Calculated properties

Task: estimate the r2SCAN+rVV10 result for monoclinic Sn$_{2}$Ge$_{2}$SeTe$_{3}$ (#6).
Answer: volume of the conventional unit cell 233.2 Å³ and number of formula units Z 1

Q: What does GGA-PBEsol give for cubic SrLu$_{2}$O$_{4}$ (#227)?
A: The conventional cell volume (Z = 8) is 873.4 Å³.

Q: What does PET-OMAD-S+D3(BJ) (machine-learned potential) give for monoclinic Sb$_{4}$Se$_{3}$Te$_{3}$ (#12)?
A: The unit-cell volume is 544.4 Å³, the number of formula units Z is 2 and the volume per atom is 27.22 Å³.

Q: What does r2SCAN+rVV10 give for orthorhombic RbPrHgSe$_{3}$ (#63)?
A: The cell volume V (24 atoms) is 739.0 Å³.

Q: What does PET-OMAD-S (machine-learned potential) give for orthorhombic ZrTaGa (#74)?
A: The unit cell volume (12 atoms) is 220.4 Å³.

Task: estimate the GGA-PBEsol result for hexagonal Nb$_{4}$CP$_{3}$ (#194).
Answer: cell volume V (Z = 2) 230.6 Å³

Q: What does r²SCAN give for monoclinic La$_{2}$Ir$_{2}$Ni (#12)?
A: The unit-cell volume is 210.1 Å³, the number of atoms in the cell is 10 and the volume per atom is 21.01 Å³.

Q: What does r²SCAN give for orthorhombic MoNiAl (#74)?
A: The unit cell volume is 155.6 Å³, the number of atoms in the cell is 12 and the volume per atom is 12.96 Å³.

Task: estimate the GGA-PBEsol result for trigonal CaMg$_{5}$As$_{4}$ (#164).
Answer: unit cell volume 219.8 Å³ and number of formula units Z 1

Task: estimate the PET-MAD-S 1.6 (machine-learned potential) result for trigonal Cd$_{2}$SeTe (#156).
Answer: unit cell volume (4 atoms) 128.2 Å³

Q: What does GGA-PBE give for trigonal Li$_{3}$LaPSb (#156)?
A: The cell volume (6 atoms) is 123.3 Å³.

Task: estimate the r²SCAN result for orthorhombic LaNbO$_{4}$ (#36).
Answer: conventional cell volume (Z = 4) 328.0 Å³ and volume per atom 13.66 Å³

Task: estimate the r²SCAN result for hexagonal LuZr$_{2}$TaPbC$_{3}$ (#186).
Answer: cell volume V 248.2 Å³ and number of atoms in the cell 16

Q: What does r2SCAN+rVV10 give for triclinic C$_{12}$H$_{11}$N$_{5}$O$_{6}$S (#2)?
A: The volume of the unit cell is 670.6 Å³, the number of atoms in the cell is 70 and the volume per atom is 9.580 Å³.

Q: What does GGA-PBEsol give for orthorhombic Ta$_{2}$TiC$_{3}$ (#71)?
A: The volume of the conventional unit cell is 127.4 Å³ and the number of formula units Z is 2.

Q: What does r2SCAN+rVV10 give for Al2ZrS5 (C2/m)?
A: The volume of the unit cell (Z = 16) is 2580 Å³ and the volume per atom is 20.16 Å³.